PbZnS₂ (space group I-42d, tetragonal) by DFT-HSE06 (remark: doubtful: it relaxed to a cell whose proportions differ from the given one's by over 8%) → volume of the conventional unit cell (Z = 4) 393.6 Å³
Mg₂Cd₃S₄Se (space group Imm2, orthorhombic) by PET-MAD-S 1.6 (machine-learned potential) → cell volume V 498.1 Å³, number of atoms in the cell 20, volume per atom 24.90 Å³
RhSi (space group P2₁/c, monoclinic) by r2SCAN+D4 → volume of the conventional unit cell (Z = 4) 104.1 Å³, volume per atom 13.01 Å³
TiTaNbCo₉ (space group P4mm, tetragonal) by SCAN → volume of the conventional unit cell (12 atoms) 136.7 Å³
Zr2AsN (space group P63/mmc) by DFT-r2SCAN → unit-cell volume 126.8 Å³, number of atoms in the cell 8
Li₄CrHf₃S₈ (space group R-3m, rhombohedral) by DFT-r2SCAN → unit cell volume (hexagonal axes, Z = 3) 830.9 Å³, volume per atom 17.31 Å³
rhombohedral BiAlO₃ by DFT (LDA) → conventional cell volume (hexagonal axes) 318.3 Å³, number of formula units Z 6, volume per atom 10.61 Å³
LiIrSe2 (space group P-3m1) by r2SCAN+rVV10 → unit-cell volume (4 atoms) 71.28 Å³, volume per atom 17.82 Å³
HfAlIr₂ (space group Fm-3m, cubic) by DFT-r2SCAN → volume of the conventional unit cell (16 atoms) 250.5 Å³
D022 VPt3 (space group I4/mmm) by DFT-r2SCAN → volume of the unit cell 118.1 Å³, number of atoms in the cell 8
CdI2-type VTe₂ by DFT (LDA) (remark: doubtful) → unit cell volume (3 atoms) 68.62 Å³
Ta₅Mo₃ (space group C2/m, monoclinic) by EAM (force field) → volume of the conventional unit cell 272.5 Å³, number of formula units Z 2, volume per atom 17.03 Å³
Al₂InGa₃N₃As₃ (space group P31m, trigonal) by DFT-r2SCAN → unit cell volume 203.7 Å³, number of formula units Z 1
AgTaWO₆ (space group Imm2, orthorhombic) by DFT-r2SCAN → unit cell volume (36 atoms) 555.5 Å³
Li₂ZnPbO₄ (space group I-42m, tetragonal) by SevenNet-0 (machine-learned potential) → unit cell volume 205.7 Å³, number of atoms in the cell 16
RuCoPtSi₆ (space group Imm2, orthorhombic) by DFT-PBE → cell volume (Z = 2) 264.6 Å³
ThClF₃ (space group Pnma, orthorhombic) by r2SCAN+rVV10 → volume of the conventional unit cell (20 atoms) 324.6 Å³
Cu2FeF6 (space group Cmcm) by r2SCAN+U → unit-cell volume 538.2 Å³, number of atoms in the cell 36
Ge₃O₅ (space group Pmn2₁, orthorhombic) by DFT-r2SCAN → unit cell volume 177.3 Å³, number of formula units Z 2
Ta₆GaAl (space group Pm-3, cubic) by DFT-PBEsol → cell volume 135.9 Å³, number of formula units Z 1, volume per atom 16.98 Å³
AuAlS₂ (space group C2/c, monoclinic) by PET-OMat-S (machine-learned potential) → volume of the unit cell 310.8 Å³, number of atoms in the cell 16
KBeP (space group P6₃/mmc, hexagonal) by DFT-HSE06 → unit-cell volume (Z = 2) 124.7 Å³
AgSn₂Sb₃ (space group Cc, monoclinic) by DFT-r2SCAN → conventional cell volume (Z = 4) 819.6 Å³
monoclinic Ag₂CO₃ by DFT-PBEsol → volume of the unit cell (12 atoms) 148.2 Å³
InRhVO₆ (space group P-1, triclinic) by DFT-r2SCAN → unit-cell volume 234.4 Å³, number of formula units Z 2
InB₃P₄ (space group P-4m2, tetragonal) by PET-OMAD-S (machine-learned potential) → unit cell volume 114.1 Å³, number of formula units Z 1
Hf₃SiO (space group Cmcm, orthorhombic) by DFT-r2SCAN → unit-cell volume 314.0 Å³, number of atoms in the cell 20, volume per atom 15.70 Å³
AuGaSe₂ (space group P-4m2, tetragonal) by DFT-PBEsol → volume of the unit cell (4 atoms) 97.04 Å³
BaSbCl (space group P4/nmm, tetragonal) by DFT-r2SCAN → volume of the conventional unit cell (Z = 2) 191.2 Å³
MgTa₂O₆ (space group Imm2, orthorhombic) by DFT-r2SCAN → conventional cell volume 217.1 Å³, number of atoms in the cell 18
ScMn₆Zn₂Ge₄ (space group P6/mmm, hexagonal) by DFT-r2SCAN → conventional cell volume 191.2 Å³, number of formula units Z 1
FeCoNi₃ (space group Cmcm, orthorhombic) by DFT-r2SCAN → conventional cell volume 216.4 Å³, number of formula units Z 4